Computed values

- Dy₃Ni₃Cu (space group No. 63): r2SCAN B_0 96 GPa
- CaNi2In2 (space group C2/m), (010) surface, 11.9 Å film: PBEsol DOS within ~0.2 eV of E_F 0.712 states/eV per atom
- Bi4Se3O4 (space group Amm2): r2SCAN+D3(BJ) (remark: doubtful) m_h* (harmonic average over directions) 0.461 m0
- Pnma HfSi(110) on P-4m2 InGaP2(001) [zincblende (100)]: r2SCAN+rVV10 (remark: this method failed a lab check: work of separation) W_sep 1.78 J m⁻²
- Cs₂RbSc₉Hf₆N₁₈ (space group No. 162): r2SCAN B_0 167 GPa
- AgCu₂PS₄ (space group No. 31): r2SCAN with spin–orbit coupling intrinsic S at 900 K -236 μV K⁻¹
- glassy Te₃₇Sb₃₅Se₂₈: r2SCAN+rVV10 (remark: a learned potential made the glass) gravimetric density 5.610 g/cc, elastic modulus 21.837 GPa, ⟨CN⟩ 2.592, average distance between bonded atoms 2.786 angstrom, per-atom formation energy -0.075 eV atom⁻¹
- NpO₃F₂ (space group No. 12): r2SCAN with spin–orbit coupling hole-band spin splitting 0.00 meV, valence-band spin-splitting strength α_v 0.00 eV Å, CB spin splitting 0.00 meV, CB spin-splitting coefficient α 0.00 eV Å
- Ta₂Ni₃S₈ (space group No. 55), temperature: 600 K: r2SCAN median speed of the phonons responsible for heat conduction along the hardest heat-flow direction 1.7 km s⁻¹, median lifetime of phonons carrying heat along the worst-conducting direction 43 ps
- NaLi6TaO6 (space group R-3m): r2SCAN m_e* in the ab plane 0.60 m0, electron effective mass m_e* along the c direction 1.6 m0
- K₂SrPbSn₂O₇ (space group No. 143): LDA E_f -1.8 eV atom⁻¹
- YAgCr₂O₈ (space group No. 82), temperature: 600 K: r2SCAN κ_ph 1.4 W/(m·K), k_L (no isotope scattering) 1.4 W/(m·K), lattice thermal conductivity at a grain size of 100 nm 1.4 W/(m·K), lattice contribution to the thermal diffusivity 0.46 mm²/s, isochoric heat capacity Cv 3.13 MJ/(m³ K), heat-capacity-weighted anharmonic phonon linewidth as a percentage of frequency 5.8
- C40 VGe2 (space group P6422): r2SCAN real dielectric function ε_1(633 nm) 7.9, imaginary part of the dielectric constant at a wavelength of 633 nm 28
- ordered In₀.₅Al₀.₅As₀.₂₅Sb₀.₇₅ (space group No. 160): PET-MAD-S 1.6 (machine-learned potential) min. optical phonon freq. at Γ (imag. as negative) 30.71 cm-1, lattice thermal conductivity at 300 K, averaged over x, y and z 12.08 W/(m·K), lattice contribution to the thermal conductivity normal to the c axis at 300 K 14.21 W/(m·K), c-axis component of the lattice thermal conductivity tensor at 300 K 7.820 W/(m·K), lattice thermal conductivity (κ_xx + κ_yy + κ_zz)/3 at 300 K with one isotope per element 12.16 W/(m·K)
- yuanjiangite (AuSn), pair of Au_Sn and Sn_Au antisite defects, charge: 0: r2SCAN swap energy ΔE_swap for two nearby atoms 1.08 eV
- Hf3Zr3CN5 (space group Pmm2), neutral Hf-on-Zr antisite (site 3 of 3), 24-atom cell: r2SCAN avg. 1NN radial relaxation around the defect (+ outward, − inward) -0.040 angstrom, maximum host-atom displacement 0.044 angstrom
- double perovskite Sr₂YSbO₆, v_Sb: r2SCAN with HSE06 band edges (remark: further charges may be stable) (3+/2+) defect level above the top of the valence band 0.95 eV, (3+/2+) defect level below the bottom of the conduction band 4.83 eV, (2+/+) defect level above the top of the valence band 1.74 eV, (2+/+) defect level below the bottom of the conduction band 4.03 eV, (+/-) defect level above the top of the valence band 1.92 eV, (+/-) defect level below the bottom of the conduction band 3.85 eV
- Zr₂CrAl₃ (space group No. 194): r2SCAN bare conduction-electron plasma energy E_p 2.75 eV, lowest of the three principal unscreened plasma energies 2.31 eV, position of the lowest plasmon resonance 16.51 eV, −ε_1/ε_2 at 633 nm 0.01, solar absorptivity of the opaque material 46 %, luminous transmittance of a 10 nm thick film 23 %
- LiAgGa₂Te₄ (space group No. 82): HSE06 theoretical minimum direct band gap 1.98 eV, bandgap calculated with spin–orbit coupling (SOC) 1.73 eV, theoretical direct band gap with SOC 1.73 eV
- film of MgTe (10-10) on MgAl₂C₂ (0001): r2SCAN+rVV10 W_sep 0.657 J m⁻², d_min (film–substrate) 2.25 angstrom, interfacial dipole energy 1.42 eV
- Ag (001)/CeO₂ (111) (fluorite structure): r2SCAN+rVV10 with HSE06 band edges n-type Schottky barrier height 0.85 eV
- Rb₂O₂H₂SeCl₄ (space group No. 36): r2SCAN shifted to the HSE06 gap refractive index along the a axis at 589 nm 2.04, RI at 589 nm (along b) 2.05, index of refraction along c at a wavelength of 589 nm 1.71
- GdAg₂O₄ (space group No. 15): r2SCAN magnetization M 0.0 μB per atom
- NiCo(TeO₃)₂ (space group No. 5), temperature: 300 K: r2SCAN+U 100 × F_cubic/F_harmonic at classical thermal displacements 16, percentage contribution of four-phonon processes to the scattering of heat-carrying phonons 12, percentage of κ_lat carried by phonon coherences 8
- glassy Ta₀.₂₈₅₇O₀.₇₁₄₃, Cuᵢ: HSE06 (remark: this method failed its lab check; a learned potential made the glass; the carrier often lies away from the defect) σ[ε(+1/0)] over sites, level referenced to the VBM 0.14 eV, σ[ε(0/-1)] over sites, level referenced to the VBM 0.22 eV, σ[ε(+1/-1)] over sites, level referenced to the VBM 0.12 eV
- film of fcc Co (110) on GaSb (110): r2SCAN+rVV10 (remark: this method failed a lab check: work of separation) W_sep 2.65 J m⁻²
- RhIn2Sn (space group Cmcm): r2SCAN avg. Bader vol. (Rh) 20.4 Å³, avg. Bader vol. (In) 20.5 Å³, avg. Bader vol. (Sn) 22.7 Å³
- cubic CdS (111)A/rhombohedral MoS₂ (0001): r2SCAN+rVV10 with HSE06 band edges valence band discontinuity ΔE_v (positive if higher in CdS) -0.03 eV, conduction band discontinuity ΔE_c (positive if higher in CdS) 0.66 eV
- Pu₂O(AsO₄)₂ (space group No. 20): r2SCAN+U E_hull 0.0 meV per atom, volumetric mass density 6.08 g/cc
- Sc₃VRu₄ (space group No. 123), La_Sc (14-fold site), on 1 of 12 sublattice sites: optB88-vdW (remark: doubtful: it includes the strain energy of another functional's geometry) ΔE_sub 2.4 eV
- Fm-3m Au(111) on Fm-3m PbF2(111), fit 3: r2SCAN+rVV10 with HSE06 band edges (remark: this method failed a lab check: a barrier's change between two metals on one substrate) n-type Schottky barrier height 3.00 eV, p-type Schottky barrier height 2.43 eV
- Ba₃Al₂P₄ (space group No. 15): r2SCAN+rVV10 rigidity modulus 22.6 GPa, Young's modulus E 58.8 GPa, lateral contraction ratio ν 0.30, volumetric mass density 3.94 g/cc, bulk modulus −V(∂P/∂V) 49.3 GPa, A^U 2.1; vs expt.: Ba3Al2P4 (orthorhombic): density 4.042 g/cm³ (200 K, X-ray density)